DFT results

CsLaS₂O₈ in P3̄m1 by SevenNet-0 (machine-learned potential) → unit cell volume 245.1 Å³, number of formula units Z 1
NpO3 in I4/mcm by DFT (r2SCAN) → unit cell volume (Z = 4) 273.6 Å³
Sr4IrS6 in R-3c by MACE-MPA-0 (machine-learned potential) → unit cell volume (hexagonal axes) 1625 Å³, number of formula units Z 6
Au-Ag compound AuAg in P6̄m2 by EAM (force field) → unit cell volume (2 atoms) 33.69 Å³